Computed values

crystal; symmetry; system; functional; result; measured
La₅Nb₂O₁₂; C2/m; +2.25% [100] uniaxial strain, lateral dimensions fixed; PBEsol+DMFT; electronic specific heat coefficient 6.80 mJ/(mol K²); -
PdPt3; I4/mmm; -; PBEsol+DMFT; electronic specific heat coefficient 18.688 mJ/(mol K²); -
CdGaSbS; R3m; -; PET-OMAD-S (machine-learned potential); "lowest ω_opt(Γ) (< 0 if imaginary) 41.88 cm⁻¹; coefficient of linear expansion at 300 K averaged over the three principal axes 7.521 10⁻⁶/K; basal-plane linear expansion coefficient α_⊥ at 300 K 9.720 10⁻⁶/K; c-axis coefficient of thermal expansion (CTE) at 300 K 3.123 10⁻⁶/K; thermodynamic Grüneisen parameter γ_th at 300 K 0.793; molar heat capacity at constant pressure and 300 K 94.64 J/(mol K)"; -
VC; P-6m2; -; PBEsol+DMFT; electronic specific heat coefficient 6.972 mJ/(mol K²); VC (Fm-3m): Sommerfeld coefficient 3.14 mJ/(mol K²) (nearly stoichiometric, composition closest to 1:1)
Cu₃GaS₄; I4̄2m; -; PBEsol+DMFT; electronic specific heat coefficient 13.888 mJ/(mol K²); -
Ta4CN3; Pm-3m; -; DFT-r2SCAN; "energy above hull (E_hull) 284 meV/atom; cohesive energy 7.63 eV per atom; total density of states (TDOS) at E_F 0.39 per eV per atom; γ_band 7.36 mJ/(mol K²); calculated density 15.04 g/cm³; ΔH_f (incl. SOC) -0.896 eV per atom"; -
CuHg₂AlTe₄; I4̄; element: Hg; r²SCAN+rVV10, harmonic; "band-edge frequency ratio f_upper/f_lower of the first phononic bandgap calculated with r2SCAN (1 if no gap exists) 1.11; ZPVE (r²SCAN) 22.6 meV/atom; r2SCAN vibrational entropy at 298 K 362.4 J/(mol K); centroid of the Hg-projected phonon DOS calculated with r2SCAN 60 cm⁻¹; Hg-sublattice mean force constant at the r2SCAN level 63 N/m; RMS displacement of Hg along one axis at 0 K (r2SCAN) 0.0461 Å"; -
LaMn₂AlGaB; P4mm; -; PBEsol+DMFT; electronic specific heat coefficient 41.616 mJ/(mol K²); -
Rh₅Pb₃; Cmmm; -; PBEsol+DMFT; electronic specific heat coefficient 16.072 mJ/(mol K²); -
Mg₃HgSe₄; P4̄3m; -; r²SCAN+rVV10; "constant-volume heat capacity at 50 K 69.6 J/(mol K); constant-volume heat capacity at 100 K 124.0 J/(mol K); constant-volume heat capacity at 200 K 171.2 J/(mol K); constant-volume heat capacity at 298 K 185.6 J/(mol K); constant-volume heat capacity at 600 K 196.0 J/(mol K); constant-volume heat capacity at 1000 K 198.4 J/(mol K)"; -
Ca₄IrPd; C2/c; -; DFT-r2SCAN; "energy above hull (E_hull) 5 meV/atom; cohesive energy 3.72 eV per atom; total density of states (TDOS) at E_F 0.40 per eV per atom; γ_band 5.64 mJ/(mol K²); calculated density 4.66 g/cm³; ΔH_f (incl. SOC) -0.441 eV per atom"; -
Y₃Sc₇Pt₄; C2/m; -; DFT-r2SCAN; "energy above hull (E_hull) 75 meV/atom; cohesive energy 5.35 eV per atom; total density of states (TDOS) at E_F 1.14 per eV per atom; γ_band 37.5 mJ/(mol K²); calculated density 7.14 g/cm³; ΔH_f (incl. SOC) -0.832 eV per atom"; -
Hf₃Mo₂Pt; P3̄m1; -; DFT-r2SCAN; "energy above hull (E_hull) 64 meV/atom; cohesive energy 6.45 eV per atom; total density of states (TDOS) at E_F 0.72 per eV per atom; γ_band 10.14 mJ/(mol K²); calculated density 14.26 g/cm³; ΔH_f (incl. SOC) -0.449 eV per atom"; -
ZrTiIr; Imma; -1% biaxial strain in the (001) plane; PBEsol+DMFT; electronic specific heat coefficient 6.186 mJ/(mol K²); -
ScMg₆Ag; P4/mmm; -; DFT-r2SCAN; "energy above hull (E_hull) 39 meV/atom; cohesive energy 2.19 eV per atom; total density of states (TDOS) at E_F 0.41 per eV per atom; γ_band 7.68 mJ/(mol K²); calculated density 2.92 g/cm³"; -
CaBe₂P₂; P3̄m1; -; DFT-PBEsol; 298.15 K entropy 93.40 J/(mol K); -